CaAg3Al2 (Cmmm); r2SCAN; mean Ca Bader volume 14.5 Å³; mean Ag Bader volume 23.8 Å³; mean Al Bader volume 15.7 Å³
Ta6Nb3Pt (P21/m); r2SCAN; DOS at the Fermi level (SOC included) 0.91 per eV per atom; E_coh (SOC) 7.10 eV atom⁻¹
CuPd2WTe4 (P-42m); r²SCAN+rVV10; magnetic moment 0.00 μ_B/atom
Ta2Fe3Ge (P6_3/mmc); r2SCAN; magnetic moment 0.00 μ_B/atom
SrTbCuTe3 (Cmcm); r²SCAN+rVV10 shifted to the HSE06 gap; refractive index in the long-wavelength limit 2.87; high-frequency dielectric constant 8.26; n(589 nm) 3.32; static electronic birefringence 0.078; optical anisotropy Δn (589 nm) 0.058; direct-transition absorption onset at α = 1 × 10⁴ cm⁻¹ 1.79 eV
Hf3ZrO8 (P1); r2SCAN; average linear thermal expansion coefficient at 300 K 6.8 ppm/°C; mean CLTE, 300 K to 1000 K 8.0 ppm/°C; mean linear CTE at 300 K (full QHA) 7.1 ppm/°C; mean Gruneisen coefficient γ(300 K) 1.55; thermal pressure slope αV·KT at 300 K 4.3 MPa/K; relative volume increase due to zero-point motion 0.63 % of volume
BaSr2CaS4 (P2/m); r²SCAN+rVV10; Vzz(Ba) -2.73 ×10²¹ V/m²; Ba-site field-gradient asymmetry parameter 0.22; modulus of the barium nuclear quadrupole coupling e²Qq/h 15.6 MHz; highest ν_NQR(Ba) 7.87 MHz; Vzz(Ca) 0.35 ×10²¹ V/m²; Ca-site field-gradient asymmetry parameter 0.51
Ca2Ag3Zn4In (P-4m2); r2SCAN; CIE 1976 lightness 92; CIELAB a* (+ red, − green) -1; color parameter b* 9; CIELAB chroma C* 9